Computed values

PBE predicts that Ta3ZrSi4 (Pmm2) has a cell volume V (Z = 1) of 132.9 Å³. r2SCAN predicts that bismuth trioxide (Pnma) has a cell volume V (20 atoms) of 331.8 Å³. r2SCAN predicts that Zn4HgCdSe2Te4 (C2) has a cell volume V of 688.1 Å³ and a number of formula units Z of 2. PBE+D3(BJ) gives InBi2SbTe4Se2 (Cm) a cell volume V (20 atoms) of 611.5 Å³. PBEsol predicts that Sn4Cu2Bi (R-3m) has a cell volume V (hexagonal axes, 21 atoms) of 494.1 Å³. PBEsol gives P2Te5 (Fdd2) a cell volume V of 2019 Å³ and a number of formula units Z of 8. MS2 predicts that GaIn2AlAs4 (P-42m) has a cell volume V (8 atoms) of 203.2 Å³. r2SCAN+rVV10 predicts that KPt2S3 (R-3m) has a cell volume V (hexagonal axes) of 810.7 Å³, a number of formula units Z of 6 and a volume per atom of 22.52 Å³.